compound, symmetry, system, functional, conduction-band effective mass [m0]
triclinic C₆H₁₂N₂O₃, #2, -, r2SCAN+rVV10, 5.50
La2CdS4, Fd-3m, -, WC, 0.24
tetragonal BaLaAlO₄, #107, -, optB88-vdW, 0.68
orthorhombic ZnCd₃Se₂Te₂, #35, -, DFT (PBEsol), 0.05
orthorhombic CaPb₂Te₃, #71, -, HSE06 hybrid DFT, 0.17
calcium-ferrite-type CaGa2O4, Pnma, -, "r2SCAN, without spin-orbit coupling", 0.33
monoclinic La₃YO₈, #8, -, AM05, 0.74
orthorhombic MgNiPt₂O₆, #65, -, r2SCAN+U, 1.90
SrEuCu2S2F2, P4mm, -, r2SCAN meta-GGA, 0.35
monoclinic LiNbSe₃, #9, -, r2SCAN meta-GGA, 2.40
orthorhombic In₄GaB₂N₇, #44, -, r2SCAN meta-GGA, 0.14
cubic Ta₃NbCo₄Si₄, #215, -, M06-SX, 1.06
SnSi3Se8, C2, -, DFT (PBEsol), 0.30
tetragonal NaLiTl₂Cl₈, #82, -, r2SCAN+rVV10, 0.55
monoclinic CsTlAgCl₃, #11, -, r2SCAN+rVV10, 1.10
tetragonal RaAgSF, #129, +3% uniaxial strain along [001], r2SCAN meta-GGA, 0.31